Calculated properties

Formula, Symmetry, Functional, Remark, Net magnetic moment [μB per formula unit]
Cr3Ni5, Cmmm, DFT (LDA), doubtful, 1.64
Sn5Si, Pma2, DFT-r2SCAN, -, 0.00
Al2GeO4(OH)2, C2/c, DFT-r2SCAN, -, 0.00
BaY2Si3O10, P4/mmm, DFT-r2SCAN, -, 0.00
CuTiO2, Pmm2, r2SCAN+U, -, 0.00
Cr2Pd6Au, Fmmm, DFT-r2SCAN, -, 0.00
elpasolite K2LiScF6, Fm-3m, r2SCAN0, -, 0.00
ZnMn4S2Te3, R3m, DFT (LDA), another spin order may be lower, 17.25
Tl8PbInTe6, I4/m, r2SCAN+rVV10, -, 0.00
Sr2GaOsO6, I4/m, DFT-r2SCAN, -, 0.00
CrB-type titanium monoboride, -, r2SCAN+rVV10, -, 0.00
Fe4Co8GaGe3, Pm-3m, DFT-r2SCAN, -, 23.00
GdCl3·6H2O, P2/c, r2SCAN+rVV10, -, 7.00
RbTlCdSe3, Cc, r2SCAN+rVV10, -, 0.00
HgGa2Se2, R-3m, rev-vdW-DF2, -, 0.00
LiCrSe2, P-3m1, DFT-PBE, -, 3.0
Fe3Sn, Fm-3m, DFT-PBE, -, 6.59
Tl2PbSnF6, R3, r2SCAN+rVV10, -, 0.00
LiFeF6, R-3, LAK, other calculations of this phase find no net moment, 3.00
FePt2Ge, Fm-3m, DFT (LDA), another spin order may be lower, 2.92
BaPdPtIn2, P4/nmm, DFT-r2SCAN, -, 0.00
Mg2MnPd3, P-3m1, DFT-HSE06, not the ground state, 4.76
Ta2Nb3Si2B, Ima2, DFT-PBE, -, 0.00
Eu(OCN)2, Fdd2, DFT-r2SCAN, -, 7.0